Simulation summary

With r2SCAN, we obtain for Sr4Al6CrO16 (I-4m2) an average electron effective mass of 11.00 m_0.